DFT results

- In in I4/mmm: GGA-PBE volume of the unit cell (2 atoms) 54.91 Å³
- Cs3RbPd2Te4 in C2: r²SCAN unit cell volume (20 atoms) 764.9 Å³
- Pb2SbTe in P4/mmm: r²SCAN unit cell volume 133.0 Å³, number of formula units Z 1
- ScAl2N3 in I-4m2: r²SCAN conventional cell volume (12 atoms) 140.4 Å³, volume per atom 11.70 Å³
- BaSrIrO4 in I4mm: MACE-MPA-0 (machine-learned potential) cell volume V (14 atoms) 211.5 Å³
- Mo2N in R-3m: PET-OMat-S (machine-learned potential) unit cell volume (hexagonal axes) 108.6 Å³, number of formula units Z 3, volume per atom 12.06 Å³
- CsInW2O8 in P-3m1: PET-OMat-S (machine-learned potential) unit-cell volume (12 atoms) 265.3 Å³
- AuNaTe4 in P2/c: MACE-MPA-0 (machine-learned potential) (remark: doubtful: it relaxed to a cell whose proportions differ from the given one's by over 8%) conventional cell volume (12 atoms) 398.3 Å³, volume per atom 33.20 Å³
- HfTi3N4 in Pm-3m: GGA-PBE unit cell volume (8 atoms) 82.22 Å³, volume per atom 10.28 Å³
- ZrTaC2 in P-6m2: PW91 unit-cell volume (Z = 1) 48.13 Å³
- MgFeAs2O7 in P2_1/c: r2SCAN+U unit cell volume 539.9 Å³, number of atoms in the cell 44
- Ti4AuC2As in P-6m2: PET-OMat-S (machine-learned potential) unit cell volume 109.5 Å³, number of formula units Z 1, volume per atom 13.69 Å³
- Hf3ZrSb2As2 in P-6m2: PET-MAD-S 1.6 (machine-learned potential) unit cell volume 349.1 Å³, number of atoms in the cell 16
- Cd3Zn2S3Te2 in Cm: Stillinger-Weber (force field) cell volume V 521.6 Å³, number of formula units Z 2
- PtPb in P63/mmc: MACE-MPA-0 (a learned potential that was trained on PBE), at its own relaxed structure and not DFT's volume of the unit cell (Z = 2) 92.20 Å³
- MnFeNi2 in Pmmm: GGA-PBEsol (remark: not the ground state) unit cell volume 42.49 Å³, number of atoms in the cell 4
- CuBiCl4 in R-3m: GGA-PBE cell volume V (hexagonal axes) 451.2 Å³, number of atoms in the cell 18, volume per atom 25.07 Å³
- MgGeP2 in I-42d: MACE-MPA-0 (machine-learned potential) unit cell volume (16 atoms) 357.1 Å³
- BaMg2Ga2N4 in P4/m: r²SCAN unit-cell volume 240.5 Å³, number of formula units Z 2
- cupric sulfide in F-43m: r²SCAN cell volume V (Z = 4) 137.8 Å³
- Zn2SeO in Cmmm: SevenNet-l3i5 (machine-learned potential) cell volume (16 atoms) 291.2 Å³
- Ac2NiMnO6 in C2/m: r2SCAN+U unit cell volume (Z = 2) 243.0 Å³, volume per atom 12.15 Å³
- BaAgGa3 in I4mm: PET-OMat-S (machine-learned potential) cell volume (10 atoms) 238.9 Å³
- Cd3Zn12RuSe16 in I-42m: r²SCAN cell volume V (64 atoms) 1523 Å³